DFT results

A fluorine–fluorine defect pair (FO–FO) in cubic yttrium sesquioxide was studied in r2SCAN, where its metastable (+2/+1) defect level above the top of the valence band equals 3.96 eV and its metastable (+1/0) defect level above the top of the valence band equals 3.87 eV.